Simulation summary

Compound & Symmetry & Functional & Remark & Result \\
\hline
MgGa2O4 & Cmce & r2SCAN & - & cell volume 304.6 Å³; number of formula units Z 4 \\
rock-salt indium nitride & - & MS2 & - & unit cell volume 100.7 Å³; number of atoms in the cell 8 \\
La$_2$AgCuSb$_4$ & P$\bar{4}$m2 & PBE & - & cell volume 208.9 Å³; number of formula units Z 1 \\
CuAu-ordered InGaSb2 & P-4m2 & PBEsol & - & unit cell volume 126.3 Å³; number of atoms in the cell 4; volume per atom 31.58 Å³ \\
Na$_2$H & P$\bar{3}$m1 & LDA & - & conventional cell volume (Z = 1) 57.89 Å³; volume per atom 19.30 Å³ \\
Zn4SSe3 & Cm & PBE & - & cell volume 363.8 Å³; number of atoms in the cell 16; volume per atom 22.74 Å³ \\
NaYRuH$_6$ & F$\bar{4}$3m & r2SCAN & - & volume of the unit cell 342.0 Å³; number of atoms in the cell 36 \\
MgMnGe & P4/nmm & r2SCAN & - & unit cell volume (Z = 2) 105.2 Å³; volume per atom 17.54 Å³ \\
UPtAs & P6$_3$mc & r2SCAN & - & unit cell volume (Z = 2) 126.4 Å³ \\
orthorhombic copper cadmium germanium sulfide & - & PBE & - & volume of the unit cell (16 atoms) 326.2 Å³ \\
HfCl4 & P2/c & LDA & - & cell volume V 242.7 Å³; number of atoms in the cell 10 \\
chalcopyrite AgGaSe2 & I-42d & MS2 & - & unit cell volume (Z = 4) 394.4 Å³ \\
Ta2W3 & Fmmm & r2SCAN & - & conventional cell volume (Z = 4) 331.9 Å³ \\
Ra2BaWO6 & Fm-3m & r2SCAN & - & conventional cell volume 709.2 Å³; number of formula units Z 4; volume per atom 17.73 Å³ \\
Mg$_2$YVO$_6$ & Cc & MACE-MPA-0 (machine-learned potential) & - & volume of the unit cell (40 atoms) 514.8 Å³; volume per atom 12.87 Å³ \\
GaAlP$_2$ & Pmc2$_1$ & PBEsol & - & cell volume 162.4 Å³; number of atoms in the cell 8 \\
CsBiGeS4 & P21/c & BLYP & - & unit-cell volume 992.3 Å³; number of formula units Z 4 \\
LaScP$_2$ & R$\bar{3}$m & r2SCAN & - & cell volume (hexagonal axes) 277.7 Å³; number of formula units Z 3; volume per atom 23.14 Å³ \\
CoCu$_2$Al$_2$ & R3m & PBE & - & volume of the unit cell (hexagonal axes) 197.3 Å³; number of atoms in the cell 15; volume per atom 13.16 Å³ \\
NaLiTiTeO6 & R3 & HSE06 & - & volume of the conventional unit cell (hexagonal axes) 361.8 Å³; number of atoms in the cell 30; volume per atom 12.06 Å³ \\
thallium molybdate (Tl$_2$MoO$_4$) & C2 & r2SCAN & - & conventional cell volume (28 atoms) 546.3 Å³ \\
CaSO & Imm2 & MACE-MPA-0 (machine-learned potential) & doubtful: it relaxed to a cell whose proportions differ from the given one's by over 8% & unit cell volume 111.9 Å³; number of formula units Z 2 \\
ScRh(BO3)2 & R-3 & r2SCAN & - & cell volume (hexagonal axes, 30 atoms) 286.2 Å³ \\
Ba$_2$AuAs & Fm$\bar{3}$m & PET-OMAD-S (machine-learned potential) & - & unit-cell volume (16 atoms) 486.8 Å³ \\